Crystal & Symmetry & Case & Functional & Remark & Energy relative to the ferromagnetic start [meV per Ni atom] \\
\hline
monoclinic Pt$_2$PdNi$_4$ & C2/m & spins alternating (010) planes & BEEF-vdW & doubtful: it includes the strain energy of another functional's geometry & 53.67 \\